First-principles data

r²SCAN predicts that monoclinic SrSi<sub>7</sub>N<sub>10</sub> [Pc] (remark: signs depend on the cell's orientation) has a second harmonic generation (SHG) coefficient d<sub>31</sub> of -0.85 pm/V, a second harmonic generation (SHG) coefficient d<sub>12</sub> of 0.66 pm/V, a second harmonic generation (SHG) coefficient d<sub>13</sub> of -0.61 pm/V, a second harmonic generation (SHG) coefficient d<sub>11</sub> of -0.24 pm/V, a second harmonic generation (SHG) coefficient d<sub>32</sub> of 0.20 pm/V and a second harmonic generation (SHG) coefficient d<sub>33</sub> of 0.04 pm/V. r²SCAN predicts that trigonal W<sub>2</sub>MoSe<sub>6</sub> [P3m1] (remark: signs depend on the cell's orientation) has a second harmonic generation (SHG) coefficient d<sub>22</sub> of 1.75 pm/V, a second harmonic generation (SHG) coefficient d<sub>33</sub> of 0.94 pm/V and a second harmonic generation (SHG) coefficient d<sub>31</sub> of -0.75 pm/V. r²SCAN gives BaMgO2 [P3121] (remark: signs depend on the cell's orientation) a second harmonic generation (SHG) coefficient d<sub>11</sub> of 2.52 pm/V. r²SCAN predicts that cubic ZrW<sub>2</sub>O<sub>8</sub> [P2<sub>1</sub>3] (remark: signs depend on the cell's orientation) has a second harmonic generation (SHG) coefficient d<sub>14</sub> of -0.17 pm/V.